First-principles data

When a (10-10)-oriented Ca2Pd4InSn surface (P-3m1, no. 164) (3.9 Å thick layer) is calculated with HSE, the calculated VBM–CBM gap is 0.00 eV.